Computed values

Sr2Ir5Ga4 in #69, 193Ir Mössbauer spectrum; r2SCAN meta-GGA; average Mössbauer isomer shift (IS) referenced to iridium metal -0.13 mm/s
Cu2PbSeS2 in #9, on the lattice of Cu2GeSeS2; DFT (PBEsol); compression modulus 107 GPa
Ba3Sc2O6 in I4/mmm, at 300 K; r2SCAN meta-GGA; upper cut-off frequency enclosing 50% of the integrated spectral thermal conductivity κ(ω) 63 cm-1; upper cut-off frequency enclosing 90% of the integrated spectral thermal conductivity κ(ω) 320 cm-1
MgSiAsP in #9, vacant Si site (Va_Si), in the growth that favours it most; r2SCAN with HSE06 band edges (remark: further charges may be stable); formation energy ΔEf with the Fermi level at the center of the bandgap 2.50 eV
Mg4Pd2CuAu in #166; r2SCAN meta-GGA; electric field gradient (EFG) Vzz at palladium nuclei -0.18 ×10²¹ V/m²; EFG asymmetry parameter η at the Pd site 0.00; magnitude of e²qQ/h at the Pd site 2.91 MHz; highest-frequency Pd NQR line 0.872 MHz; electric field gradient (EFG) Vzz at copper nuclei 0.20 ×10²¹ V/m²; EFG asymmetry parameter η at the Cu site 0.00
Sr2ZrO4 in Pbam, Li on Sr's site; DD-RSH-CAM; charge-state transition level (0/+) referenced to the VBM 1.32 eV; charge-state transition level (0/+) under the CBM 5.23 eV; charge-state transition level (-/0) referenced to the VBM 2.04 eV; charge-state transition level (-/0) under the CBM 4.51 eV
Mg3Rh2AuIn3 in #189; r2SCAN meta-GGA; average QTAIM charge of Mg 1.57 e; average QTAIM charge of Rh -1.34 e; average QTAIM charge of Au -2.08 e; average QTAIM charge of In 0.02 e
Y3Rh2Ga in P4/mmm; r2SCAN meta-GGA; real permittivity ε′ at 633 nm -3.6; optical dielectric constant (imaginary part, 633 nm) 12